Calculated properties

compound	symmetry	case	theory	remark	result
tetragonal Sr$_{2}$Ag$_{3}$Zn$_{4}$Sn intermetallic	P$\bar{4}$m2	-	r2SCAN	-	volume per atom 22.1 Å^3/atom
PtIn4	Pm-3m	-	r2SCAN	-	volumetric mass density 7.825 g/cm³; average nearest-neighbor distance 2.804 angstrom; lattice parameter a 5.178 angstrom; ⟨d⟩ from the Pt site to its 6 NNs 2.589 angstrom
triclinic vanadium(III) sulfide	P$\bar{1}$	T = 300 K	r2SCAN	-	50% thermal conductivity accumulation frequency at 100 nm grain size 63 cm⁻¹; 90% thermal conductivity accumulation frequency at 100 nm grain size 193 cm⁻¹
monoclinic CuMnO$_{3}$F	C2/m	-	r2SCAN+U	-	volume per atom 9.5 Å^3/atom
cubic potassium silver titanium telluride (KAg$_{3}$TiTe$_{4}$)	P$\bar{4}$3m	-	r2SCAN+rVV10	-	computed E$_{gap}$ 1.34 eV
monoclinic Hf$_{4}$Ir$_{3}$Au intermetallic	Pm	-	r2SCAN+rVV10	-	computed E$_{gap}$ 0.00 eV
monoclinic RbCeSiS$_{4}$	P2$_{1}$	-	r2SCAN+rVV10	-	electron effective mass m$_{e}$* along the b direction 19 m_e
Li3Sm2DyS6	C2/m	-	r2SCAN	-	formation energy -2.09 eV atom⁻¹
orthorhombic titanium vanadium oxide (Ti$_{2}$VO$_{6}$)	Pnnm	-	HSE06	-	computed E$_{gap}$ 2.78 eV
rhombohedral H$_{6}$O$_{2}$ICl	R3m	-2% (0001) biaxial strain	HSE06+BSE	-	ground-state direct-exciton binding energy 0.748 eV; lowest dipole-allowed exciton energy 4.847 eV; n$_{BSE}$(589 nm) 1.799
orthorhombic calcium silicon nitride	Cmce	-	derived from r2SCAN and from AFQMC on cohesion (with the RPA's size correction)	-	AFQMC cohesive energy per unit volume 0.432 eV/Å³
thortveitite-type yttrium disilicate	-	aluminum replacing silicon	r2SCAN with HSE06 band edges	-	emission bandwidth at room temperature for electron capture by a center of charge 0 0.70 eV
Y31WAg32	Im-3m	-	r2SCAN	the magnetic order is undecided	magnetization M 0.04 μB/atom
tetragonal tantalum telluride (Ta$_{2}$Te)	P4/nmm	-	r2SCAN+rVV10	-	volumetric mass density 12.58 g/cm³; formation energy ΔE$_{cp}$ relative to the most competing phases 2 meV per atom; cohesive energy (E$_{coh}$) 6.65 eV atom⁻¹; density of states at the Fermi level 0.82 per eV per atom
Ca2AsP	R3m	-	r2SCAN+rVV10 shifted to the HSE06 gap	-	computed absorption onset energy minus bandgap 0.64 eV; photon energy at which the direct absorption coefficient reaches 10 μm⁻¹ 2.13 eV; theoretical maximum power conversion efficiency of a 0.5 μm thick solar cell from direct absorption 11.1 %
orthorhombic cesium zinc plutonium selenide (CsZnPuSe$_{3}$)	Cmcm	-	r2SCAN+rVV10	-	magnetization M 0.83 μB/atom